We ran PET-MAD (a learned potential that was trained on r2SCAN), at its own relaxed structure and not DFT's on NbF5 (C2/m) and found that its unit cell volume is 693.6 Å³ and its number of formula units Z is 8.
We ran r2SCAN on tetragonal SrGa2TiO6 (P4/mmm) and found that its cell volume is 107.7 Å³ and its number of atoms in the cell is 10.
When orthorhombic SrCaCo4Ge4 (Cmmm) is calculated with r2SCAN+rVV10, the cell volume V (20 atoms) is 328.1 Å³ and the volume per atom is 16.41 Å³.
We ran MS0 on trigonal ordered W0.25Mo0.75N (P3m1) and found that its unit cell volume (8 atoms) is 93.34 Å³.
When cubic VIr (Pm-3m) is calculated with PBEsol, the volume of the unit cell is 27.48 Å³ and the number of formula units Z is 1.
When cubic Fe2Ni (Fd-3m) is calculated with MACE-MPA-0 (machine-learned potential), the volume of the conventional unit cell is 283.4 Å³, the number of formula units Z is 8 and the volume per atom is 11.81 Å³.
We ran r2SCAN+U on orthorhombic NaMnF3 (sodium manganese trifluoride) (Cmcm) and found that its conventional cell volume (Z = 4) is 245.6 Å³.
We ran r2SCAN on tetragonal SiO2 (silica) (I4/mcm) and found that its unit cell volume is 154.9 Å³ and its number of atoms in the cell is 12.
We ran rigid-ion Morse (force field) on tetragonal Zn2SiO4 (zinc silicate) (I-42d) and found that its volume of the unit cell (28 atoms) is 317.2 Å³ and its volume per atom is 11.33 Å³.
We ran r2SCAN+rVV10 on CsNa4Cu3Cl12 (Im-3) and found that its cell volume V (40 atoms) is 942.8 Å³.
When orthorhombic copper germanate (Pmma) is calculated with r2SCAN+D3(BJ), the cell volume V (10 atoms) is 116.9 Å³.
We ran r2SCAN+D4 on monoclinic CuCl2 (copper(II) chloride) (P21/c) and found that its unit cell volume (Z = 2) is 117.4 Å³.
When zinc-blende GaN (F-43m) is calculated with PET-OMat-S (machine-learned potential), the cell volume is 94.06 Å³, the number of formula units Z is 4 and the volume per atom is 11.76 Å³.
When monoclinic In3GaAsSb3 (Pm) is calculated with PET-OMat-S (machine-learned potential), the unit cell volume (8 atoms) is 265.5 Å³.
When tetragonal AgAlO2 (silver aluminate) (I-42d) is calculated with r2SCAN, the conventional cell volume (Z = 4) is 202.5 Å³ and the volume per atom is 12.65 Å³.
We ran r2SCAN+rVV10 on orthorhombic In2Bi (Cmcm) and found that its unit cell volume is 341.4 Å³ and its number of atoms in the cell is 12.
We ran r2SCAN on tetragonal Y2Pd2Pb (P4/mbm) and found that its unit cell volume (10 atoms) is 224.3 Å³ and its volume per atom is 22.43 Å³.
When tetragonal BaFe2HfO6 (P4/mmm) is calculated with PBE, the unit cell volume (10 atoms) is 111.1 Å³ and the volume per atom is 11.11 Å³.
We ran r2SCAN+rVV10 on monoclinic WMo2VTe8 (Pm) and found that its unit-cell volume (12 atoms) is 303.8 Å³.
We ran r2SCAN on In4AsSb3 (Cmmm) and found that its unit-cell volume is 417.0 Å³ and its number of atoms in the cell is 16.
We ran TM on orthorhombic Al2In2N2PAs (Pmm2) and found that its unit cell volume (8 atoms) is 140.4 Å³.
We ran r2SCAN+rVV10 on orthorhombic AlSbO4 (aluminum antimonate) (P21212) and found that its volume of the conventional unit cell is 120.0 Å³ and its number of formula units Z is 2.
When rhombohedral Li3Ga2 (R-3m) is calculated with SevenNet-0 (machine-learned potential), the conventional cell volume (hexagonal axes, Z = 3) is 228.6 Å³.
When tetragonal KLi2PS4 (I-42m) is calculated with r2SCAN, the unit cell volume (16 atoms) is 342.9 Å³.
When orthorhombic K2PtAs2 (Cmcm) is calculated with PBEsol, the unit-cell volume is 546.7 Å³ and the number of atoms in the cell is 20.
When orthorhombic ordered Ge0.125Si0.875 (Cmm2) is calculated with PET-OMAD-S (machine-learned potential), the unit cell volume is 343.1 Å³ and the number of atoms in the cell is 16.
We ran r2SCAN+rVV10 on monoclinic Nd2O2(SO4) (C2/c) and found that its volume of the conventional unit cell is 463.0 Å³, its number of formula units Z is 4 and its volume per atom is 12.86 Å³.
We ran PBE+D3(BJ) on monoclinic AsP (P21) and found that its conventional cell volume is 78.62 Å³ and its number of formula units Z is 2.
When Al4Te3 (R-3m) is calculated with PBE, the unit cell volume (hexagonal axes, 21 atoms) is 522.6 Å³.
When tetragonal Mg2SnSiN4 (I-4) is calculated with PBEsol, the volume of the conventional unit cell (16 atoms) is 195.3 Å³.
We ran PBEsol on monoclinic HfTi2Nb3C5N (Cm) and found that its volume of the unit cell (Z = 2) is 258.6 Å³.
We ran PBEsol on Ag3Sb (Pmmn) and found that its unit cell volume (8 atoms) is 148.9 Å³.